Q: What does r2SCAN with HSE06 band edges give for Ba on K's site in KAg5S3 (P-62c) (site 2a at 0 0 0, in the growth that favours it most)?
A: The formation energy with Fermi level in mid gap is 0.02 eV.

Q: What does r2SCAN+rVV10 with HSE06 band edges give for Cl replacing S in hafnium(IV) sulfide (R3̄m) (growth environment most conducive to this defect, lattice site 6c (0, 0, 0.21))?
A: The formation energy with Fermi level in mid gap is -0.49 eV.

Task: estimate the r2SCAN with HSE06 band edges result for a H interstitial defect in Al₂Ca₄O₁₁Si₂ (C2) (in the growth environment that most promotes this defect).
Answer: formation energy with Fermi level in mid gap 1.65 eV

Q: What does r2SCAN+rVV10 with HSE06 band edges give for Sn on In's site in CuAu-I ordered InGaAs2 (P-4m2) (in the growth that favours it most)?
A: The formation energy with Fermi level in mid gap is -0.11 eV.

Task: estimate the r2SCAN with HSE06 band edges result for a H interstitial defect in BCa₃O₃Sb (P6₃/mmc) (in the growth environment that most promotes this defect).
Answer: formation energy with Fermi level in mid gap 1.47 eV

Task: estimate the r2SCAN with HSE06 band edges result for interstitial O in TiSn2O4 (P42/mbc) (in the growth that favours it most) (remark: further charges may be stable).
Answer: formation energy with Fermi level in mid gap 2.02 eV

Task: estimate the r2SCAN with HSE06 band edges result for an O monovacancy in Cd₄OS₃ (Pmn2₁) (in the growth environment that most promotes this defect) (remark: further charges may be stable).
Answer: formation energy with Fermi level in mid gap 0.50 eV

Q: What does r2SCAN+rVV10 with HSE06 band edges give for interstitial Sb in ordered AlSb₀.₅As₀.₅ (P4̄m2) (in the growth environment that most promotes this defect)?
A: The formation energy with Fermi level in mid gap is 3.40 eV.

Task: estimate the r2SCAN with HSE06 band edges result for interstitial O in lithium niobate-type magnesium titanium trioxide (in the growth environment that most promotes this defect) (remark: further charges may be stable).
Answer: formation energy with Fermi level in mid gap 3.45 eV

Q: What does r2SCAN with HSE06 band edges give for Si replacing Al in AlCa₃P₃ (Pnma) (in the growth environment that most promotes this defect) (remark: further charges may be stable)?
A: The formation energy with Fermi level in mid gap is 0.50 eV.

Task: estimate the r2SCAN with HSE06 band edges result for a Cu monovacancy in AlCu₂InS₄ (I4̄2m) (in the growth environment that most promotes this defect).
Answer: formation energy with Fermi level in mid gap 0.05 eV

Q: What does r2SCAN with HSE06 band edges give for interstitial S in ordered Mg₀.₇₅Hg₀.₂₅S (P4̄3m) (in the growth environment that most promotes this defect) (remark: further charges may be stable)?
A: The formation energy with Fermi level in mid gap is 1.45 eV.

Task: estimate the r2SCAN with HSE06 band edges result for O vacancy in Ag2Mo2O7 (P-1) (site 2i at 0.17 0.05 0.67, in equilibrium with the phases into which the crystal would decompose) (remark: further charges may be stable).
Answer: formation energy with Fermi level in mid gap 1.93 eV

Q: What does r2SCAN with HSE06 band edges give for Bi on Tb's site in TbBi2O4Br (P4/mmm) (in the growth that favours it most) (remark: further charges may be stable)?
A: The formation energy with Fermi level in mid gap is -0.02 eV.

Q: What does r2SCAN with HSE06 band edges give for Al replacing Ge in AuGe₄Rb₃ (Pmmn) (4e site at (0.25, 0.64, 0.17), most favorable growth conditions for the defect)?
A: The formation energy with Fermi level in mid gap is 1.07 eV.

Q: What does r2SCAN+rVV10 with HSE06 band edges give for N replacing Se in In₂Se₃TeZn (P1) (1a site, fractional coordinates 0.39, 0.92, 0.26, growth limit where the defect forms most readily) (remark: further charges may be stable)?
A: The formation energy with Fermi level in mid gap is 2.78 eV.

Q: What does r2SCAN with HSE06 band edges give for La on Sr's site in SrBi2Nb2O9 (Cmc21) (in the growth that favours it most) (remark: further charges may be stable)?
A: The formation energy with Fermi level in mid gap is -1.07 eV.

Task: estimate the r2SCAN+rVV10 with HSE06 band edges result for Te vacancy in Dy4Te3S4 (C2/m) (site 4i at 0.37 0 0.63, in the growth that favours it most) (remark: further charges may be stable).
Answer: formation energy with Fermi level in mid gap 0.26 eV

Task: estimate the r2SCAN with HSE06 band edges result for interstitial Bi in Bi₃O₇Sb (P1̄) (in the growth environment that most promotes this defect).
Answer: formation energy with Fermi level in mid gap 2.19 eV

Q: What does r2SCAN with HSE06 band edges give for interstitial Mg in As₄BaMg₅ (P3̄m1) (in the growth environment that most promotes this defect) (remark: further charges may be stable)?
A: The formation energy with Fermi level in mid gap is 0.53 eV.

Task: estimate the r2SCAN+rVV10 with HSE06 band edges result for Al replacing Zn in SeTe₂Zn₃ (Cc) (4a site, fractional coordinates 0, 0.08, 0, growth limit where the defect forms most readily).
Answer: formation energy with Fermi level in mid gap 0.30 eV

Q: What does r2SCAN with HSE06 band edges give for P vacancy in chalcopyrite ZnSnP2 (I-42d) (in the growth that favours it most)?
A: The formation energy with Fermi level in mid gap is 1.48 eV.

Q: What does r2SCAN with HSE06 band edges give for Ca replacing La in LaMg₂N₄Nb (Pmn2₁) (in the growth environment that most promotes this defect) (remark: further charges may be stable)?
A: The formation energy with Fermi level in mid gap is 0.71 eV.

Task: estimate the r2SCAN with HSE06 band edges result for a Ga monovacancy in ordered Ga₁.₅Al₀.₅O₃ (R3̄) (growth environment most conducive to this defect, lattice site 6c (0, 0, 0.32)).
Answer: formation energy with Fermi level in mid gap 3.69 eV

Q: What does r2SCAN+rVV10 with HSE06 band edges give for F replacing Te in Cu₆NbTe₈V (P4̄2m) (defect on 4n (0.25, 0.25, 0.37), at its most favourable allowed chemical potentials)?
A: The formation energy with Fermi level in mid gap is 2.27 eV.

Q: What does r2SCAN with HSE06 band edges give for a S monovacancy in P₂S₈Zn₃ (P4̄n2) (8i, frac. coords. 0.03 0.24 0.37, growth conditions minimizing the defect's E_form) (remark: further charges may be stable)?
A: The formation energy with Fermi level in mid gap is 1.35 eV.

Q: What does r2SCAN with HSE06 band edges give for a Ga monovacancy in zinc-blende gallium mononitride (in the growth environment that most promotes this defect)?
A: The formation energy with Fermi level in mid gap is 6.96 eV.

Q: What does r2SCAN with HSE06 band edges give for a C-on-S antisite defect in Al₄C₂SSe (I4̄) (in the growth environment that most promotes this defect)?
A: The formation energy with Fermi level in mid gap is 3.38 eV.

Q: What does r2SCAN with HSE06 band edges give for N replacing O in BaCu₂O₂ (I4₁/amd) (in the growth environment that most promotes this defect)?
A: The formation energy with Fermi level in mid gap is 3.17 eV.

Q: What does r2SCAN with HSE06 band edges give for Ge replacing Si in FeSi-type ruthenium monosilicide (in the growth environment that most promotes this defect)?
A: The formation energy with Fermi level in mid gap is 0.12 eV.

Task: estimate the r2SCAN with HSE06 band edges result for Dy replacing Sc in O₄Sc₂Zn (Fd3̄m) (in the growth environment that most promotes this defect).
Answer: formation energy with Fermi level in mid gap 0.85 eV

Task: estimate the r2SCAN with HSE06 band edges result for Ti vacancy in TiGeO4 (Cmmm) (in the growth that favours it most).
Answer: formation energy with Fermi level in mid gap 5.95 eV